Computed values

[DFT (r2SCAN)] tetragonal Fe2Pt3Cu (P4/mmm): volume = 14 Å³ per atom
[r²SCAN+rVV10] monoclinic Ca2PbBr6 (C2/m): hole mass (along c) = 0.88 m_e, hole mass (along b) = 2.1 m_e, hole mass (normal to the bc plane) = 27 m_e
[DFT (r2SCAN)] CoNiSi4 (R-3m): resistivity rise at 300 K = 0.43 % per K, resistivity at 77 K = 0.50 μΩ cm, resistivity of 8nm wire along best of three axes at 300 K = 20 μΩ cm, current weighted mean free path at 300 K = 24 nm, Drude lifetime at 300 K = 23 fs, electronic thermal conductivity by Wiedemann Franz at 300 K = 110 W/(m K)
[r²SCAN+rVV10] monoclinic PbV2O6 (C2/m) (remark: without LO-TO splitting): highest zone-center phonon frequency = 1009 cm⁻¹